First-principles data

The (102) face of Er2ZnGe4 (erbium zinc germanide) (space group Amm2) was studied in r²SCAN+rVV10, where its surface energy per unit area equals 0.97 J m⁻². Within Boltzmann equation in r²SCAN+U, with Mg's mass set to 65.4, wolframite-type MgWO4 (space group P2/c) (temperature: 300, mass of: Mg, mass: 65.4) is found to have a coherence fraction κC/κL at 300 K (r2SCAN+U, BTE, one element's mass changed) of 4.00 %, a ratio of four-phonon to total scattering for heat-transporting modes at T = 300 K in an r2SCAN+U BTE calculation with the mass of one atomic species altered of 4.0 %, a phonon mean free path at 50% cumulative lattice thermal conductivity at 300 K (BTE, r2SCAN+U, one element's mass changed) of 28.0 nm, a lattice thermal conductivity along the a axis at 300 K from the Boltzmann transport equation using r²SCAN+U, with the mass of one element altered of 6.78 W/m·K, a r2SCAN+U phonon thermal conductivity in the b direction at 300 K from the Boltzmann transport equation with one element's atomic mass changed of 5.11 W/m·K and a phonon thermal conductivity in the c direction at 300 K from the BTE with r2SCAN+U force constants and an artificial mass for one element of 10.00 W/m·K. Y3Al4Si2 (yttrium aluminum silicide) (space group P-62m) was studied in DFT (r2SCAN), where its stiffness coefficient c11 equals 147 GPa, its stiffness coefficient c12 equals 55.5 GPa, its stiffness coefficient c13 equals 58.7 GPa, its stiffness coefficient c33 equals 147 GPa and its stiffness coefficient c44 equals 74.1 GPa. Within DFT (r2SCAN), intermetallic MoRhIr2 (space group Ama2) is found to have a free-carrier plasma frequency of 5.00 eV, an RMS Fermi velocity of 4.70 ×10⁵ m/s, a bulk resistivity × electron mean free path of 9.96 ×10⁻¹⁶ Ω m², a lowest plasma frequency ωp of 4.60 eV, a largest principal value of ωp of 5.31 eV and a ρλ product along the best axis of 9.24 ×10⁻¹⁶ Ω m². 3R-molybdenum diselenide (at 300 K) was studied in r²SCAN+rVV10, where its frequency at 50% cumulative lattice thermal conductivity equals 63 cm⁻¹ and its frequency at 90% cumulative lattice thermal conductivity equals 126 cm⁻¹. Ca9In3N2 (calcium indium nitride) (space group P-3m1) was studied in DFT (r2SCAN), where its hull distance equals 0.0 meV per atom, its cohesive energy equals 3.25 eV atom⁻¹ and its density equals 3.25 g/cm3. Within DFT (r2SCAN), BaSr2AlO4F (space group I4/mcm) is found to have a B/G ratio of 1.62, a longitudinal sound velocity of 5.87 km/s, a vt of 3.41 km/s, a Debye sound velocity vD of 3.79 km/s, a θD of 459 K and a minimum lattice contribution to the thermal conductivity of 1.2 W/m·K. A neutral Pt vacancy (next to 6 Al, 2 Mo, 2 Nb and 2 Pt) in intermetallic NbMoPt2Al4 (space group Pmm2) (32-atom cell, from the pure elements) was studied in DFT (r2SCAN), where its energy of formation equals 1.50 eV.